Computed values

formula; symmetry; case; theory; remark; result; experiment
CoCu₅; Cmmm; on the lattice of PdCu5; PBEsol+DMFT; -; Sommerfeld coefficient 88.14 mJ/(mol K²); -
CuMgIn2Te4; I-42m; -; r²SCAN+rVV10; -; "hull distance 119 meV atom⁻¹; atomization energy per atom 3.07 eV per atom; electronic density of states at the Fermi level N(E_F) 0.37 per eV per atom; bare electronic specific heat coefficient γ 6.88 mJ/(mol K²); density 5.17 g/cc; DFT+SOC formation energy -0.409 eV per atom"; -
La₄GePTe₂; P2/m; -; r²SCAN+rVV10; -; "hull distance 0.0 meV atom⁻¹; atomization energy per atom 5.40 eV per atom; electronic density of states at the Fermi level N(E_F) 0.31 per eV per atom; bare electronic specific heat coefficient γ 5.92 mJ/(mol K²); density 6.03 g/cc; DFT+SOC formation energy -1.711 eV per atom"; -
Fe₂CrGe; I4/mmm; -; r²SCAN; -; "hull distance 111 meV atom⁻¹; atomization energy per atom 4.12 eV per atom; electronic density of states at the Fermi level N(E_F) 0.75 per eV per atom; bare electronic specific heat coefficient γ 7.04 mJ/(mol K²); density 7.65 g/cc"; -
Zr₄FeNiSb₂; Pm; on the lattice of Zr4FeNiAs2; PBEsol+DMFT; -; Sommerfeld coefficient 16.216 mJ/(mol K²); -
FeCuZn₂; R-3m; -; r²SCAN; -; "hull distance 83 meV atom⁻¹; atomization energy per atom 2.88 eV per atom; electronic density of states at the Fermi level N(E_F) 0.39 per eV per atom; bare electronic specific heat coefficient γ 3.64 mJ/(mol K²); density 8.22 g/cc"; -
TiPdCu₄; F-43m; -; r²SCAN; -; "hull distance 16 meV atom⁻¹; atomization energy per atom 4.27 eV per atom; electronic density of states at the Fermi level N(E_F) 0.33 per eV per atom; bare electronic specific heat coefficient γ 4.62 mJ/(mol K²); density 8.89 g/cc"; -
ScNiRuSi₂; I-4m2; -; r²SCAN; -; "hull distance 32 meV atom⁻¹; atomization energy per atom 5.69 eV per atom; electronic density of states at the Fermi level N(E_F) 0.47 per eV per atom; bare electronic specific heat coefficient γ 5.50 mJ/(mol K²); density 5.93 g/cc"; -
AgFeO2; C2/c; -; r²SCAN+U; -; "phonon entropy S_ph(50 K) 10.0 J/(mol K); phonon entropy S_ph(100 K) 28.4 J/(mol K); phonon entropy S_ph(200 K) 65.2 J/(mol K); phonon entropy S_ph(298 K) 95.6 J/(mol K); phonon entropy S_ph(600 K) 158.0 J/(mol K); phonon entropy S_ph(1000 K) 207.2 J/(mol K)"; -
B₂CS; I-42d; -; r²SCAN; -; "heat capacity at 50 K and constant volume 0.4 J/(mol K); heat capacity at 100 K and constant volume 6.0 J/(mol K); heat capacity at 200 K and constant volume 28.8 J/(mol K); heat capacity at 298 K and constant volume 49.6 J/(mol K); heat capacity at 600 K and constant volume 81.2 J/(mol K); heat capacity at 1000 K and constant volume 92.4 J/(mol K)"; -
ordered SrBr₀.₅Cl₁.₅; P-4m2; -; r²SCAN; -; "mean linear expansion coefficient α at 300 K 23.48 ppm/°C; overall Grueneisen parameter (T = 300 K) 1.883; heat capacity at 300 K under constant pressure 75.33 J/(mol K); entropy S at T = 298.15 K 121.47 J/(mol K)"; -
Y2Rh3Ga9; Cmcm; -; r²SCAN; -; "hull distance 0.0 meV atom⁻¹; atomization energy per atom 4.35 eV per atom; electronic density of states at the Fermi level N(E_F) 0.27 per eV per atom; bare electronic specific heat coefficient γ 8.8 mJ/(mol K²); density 8.03 g/cc"; -
BaLaAg₃; Cmcm; -; r²SCAN; -; "hull distance 29 meV atom⁻¹; atomization energy per atom 3.17 eV per atom; electronic density of states at the Fermi level N(E_F) 0.62 per eV per atom; bare electronic specific heat coefficient γ 7.30 mJ/(mol K²); density 6.81 g/cc"; -
LuFe₄Al₈; I4/mmm; -; r²SCAN; -; "hull distance 0.0 meV atom⁻¹; atomization energy per atom 4.35 eV per atom; electronic density of states at the Fermi level N(E_F) 0.45 per eV per atom; bare electronic specific heat coefficient γ 13.8 mJ/(mol K²); density 5.46 g/cc"; -
WRu₃; Pm-3m; -; PBEsol+DMFT; -; Sommerfeld coefficient 10.668 mJ/(mol K²); -
CoBe3; I4/mmm; -; r²SCAN; -; "hull distance 0.0 meV atom⁻¹; atomization energy per atom 4.25 eV per atom; electronic density of states at the Fermi level N(E_F) 0.10 per eV per atom; bare electronic specific heat coefficient γ 0.88 mJ/(mol K²); density 4.29 g/cc"; -
parsonsite (Pb₂UO₂(PO₄)₂); -; -; r²SCAN; -; "phonon entropy S_ph(50 K) 50 J/(mol K); phonon entropy S_ph(100 K) 125 J/(mol K); phonon entropy S_ph(200 K) 249 J/(mol K); phonon entropy S_ph(298 K) 346 J/(mol K); phonon entropy S_ph(600 K) 556 J/(mol K); phonon entropy S_ph(1000 K) 734 J/(mol K)"; -
BiMg₂ScO₆; R3; -; r²SCAN; -; "heat capacity at 50 K and constant volume 17 J/(mol K); heat capacity at 100 K and constant volume 61 J/(mol K); heat capacity at 200 K and constant volume 146 J/(mol K); heat capacity at 298 K and constant volume 190 J/(mol K); heat capacity at 600 K and constant volume 232 J/(mol K); heat capacity at 1000 K and constant volume 243 J/(mol K)"; -
Sr₂Pt₃Al₈; P4₂/nmc; -; r²SCAN; -; "hull distance 0.0 meV atom⁻¹; atomization energy per atom 4.67 eV per atom; electronic density of states at the Fermi level N(E_F) 0.24 per eV per atom; bare electronic specific heat coefficient γ 7.4 mJ/(mol K²); density 6.67 g/cc; DFT+SOC formation energy -0.870 eV per atom"; -
Ni3Te4; R-3m; at 5 GPa; PBEsol+DMFT; -; Sommerfeld coefficient 14.084 mJ/(mol K²); -
amorphous Si-Al-O-N (cation ratio Si:Al = 58:42, N/(N+O) = 0.18); -; -; r²SCAN+rVV10; a learned potential made the glass; "vibrational entropy at 300 K 1.55 k_B per atom; zero point energy E_ZP 101 meV atom⁻¹"; -
CoCu₃In₆; P3m1; -; r²SCAN; -; "hull distance 71 meV atom⁻¹; atomization energy per atom 3.08 eV per atom; electronic density of states at the Fermi level N(E_F) 0.28 per eV per atom; bare electronic specific heat coefficient γ 6.5 mJ/(mol K²); density 8.40 g/cc"; -
ZrRhPdAu; Pmmm; -; r²SCAN; -; "hull distance 0.0 meV atom⁻¹; atomization energy per atom 5.42 eV per atom; electronic density of states at the Fermi level N(E_F) 0.14 per eV per atom; bare electronic specific heat coefficient γ 1.32 mJ/(mol K²); density 12.69 g/cc; DFT+SOC formation energy -0.770 eV per atom"; -
SrAu₂Te₂; P-3m1; -; r²SCAN+rVV10; -; "heat capacity at 50 K and constant volume 76.5 J/(mol K); heat capacity at 100 K and constant volume 107.0 J/(mol K); heat capacity at 200 K and constant volume 119.5 J/(mol K); heat capacity at 298 K and constant volume 122.5 J/(mol K); heat capacity at 600 K and constant volume 124.0 J/(mol K); heat capacity at 1000 K and constant volume 124.5 J/(mol K)"; -
Ti2NbP; Pnma; -; r²SCAN; -; "hull distance 16 meV atom⁻¹; atomization energy per atom 5.67 eV per atom; electronic density of states at the Fermi level N(E_F) 0.58 per eV per atom; bare electronic specific heat coefficient γ 5.48 mJ/(mol K²); density 5.83 g/cc"; -
vanadium(IV) selenide (VSe2); C2/m; -; r²SCAN+rVV10; -; "hull distance 10 meV atom⁻¹; atomization energy per atom 4.29 eV per atom; electronic density of states at the Fermi level N(E_F) 0.44 per eV per atom; bare electronic specific heat coefficient γ 3.09 mJ/(mol K²); density 5.62 g/cc"; -
MgZr2H6; R-3m; element: H; r²SCAN, harmonic, at constant volume; -; C_V(298 K) from r2SCAN harmonic phonons 93.6 J/(mol K); -
Hf₃Ni₂AuZn₃; P-62m; -; r²SCAN; -; "hull distance 0.0 meV atom⁻¹; atomization energy per atom 4.48 eV per atom; electronic density of states at the Fermi level N(E_F) 0.56 per eV per atom; bare electronic specific heat coefficient γ 11.88 mJ/(mol K²); density 12.09 g/cc; DFT+SOC formation energy -0.467 eV per atom"; -
hcp calcium metal (Ca); -; -; LDA; -; "lowest optical phonon frequency at Γ (imaginary shown as negative) 70.11 cm^-1; mean linear expansion coefficient α at 300 K 18.45 ppm/°C; linear thermal expansion coefficient perpendicular to the c axis at 300 K 18.13 ppm/°C; c-axis coefficient of thermal expansion (CTE) at 300 K 19.10 ppm/°C; overall Grueneisen parameter (T = 300 K) 0.991; heat capacity at 300 K under constant pressure 25.59 J/(mol K)"; "Ca (fcc, Fm-3m): linear thermal expansion coefficient = 22 10⁻⁶/K (298 K), Grüneisen parameter = 1.09, heat capacity = 26.2 J/(mol K) (298 K); Ca (α, Fm-3m): linear thermal expansion coefficient = 22.3 10⁻⁶/K (293 to 573 K); Ca (α, fcc, Fm-3m): linear thermal expansion coefficient = 22.3 10⁻⁶/K (273 to 673 K, average over range)"
HfMn₄Ga; F-43m; -; r²SCAN; -; "hull distance 126 meV atom⁻¹; atomization energy per atom 3.77 eV per atom; electronic density of states at the Fermi level N(E_F) 0.57 per eV per atom; bare electronic specific heat coefficient γ 7.98 mJ/(mol K²); density 9.01 g/cc; DFT+SOC formation energy -0.085 eV per atom"; -
BiCrTiO6; P42nm; -; r²SCAN+U; -; "heat capacity at 50 K and constant volume 18.9 J/(mol K); heat capacity at 100 K and constant volume 59.4 J/(mol K); heat capacity at 200 K and constant volume 130.5 J/(mol K); heat capacity at 298 K and constant volume 169.2 J/(mol K); heat capacity at 600 K and constant volume 207.9 J/(mol K); heat capacity at 1000 K and constant volume 217.8 J/(mol K)"; -
FeCuZn; Pbcm; -; r²SCAN; -; "hull distance 66 meV atom⁻¹; atomization energy per atom 3.35 eV per atom; electronic density of states at the Fermi level N(E_F) 0.42 per eV per atom; bare electronic specific heat coefficient γ 2.97 mJ/(mol K²); density 8.34 g/cc"; -